Simulation summary

When Ca8In2Ga [C2/m] is calculated with r2SCAN, the Drude plasma frequency is 1.67 eV, the root-mean-square Fermi velocity is 3.62 ×10⁵ m/s, the ρ0λ product is 67.6 ×10⁻¹⁶ Ω m², the minimum plasma frequency is 1.11 eV, the max. plasma freq. is 2.17 eV and the best-axis ρλ is 41.2 ×10⁻¹⁶ Ω m².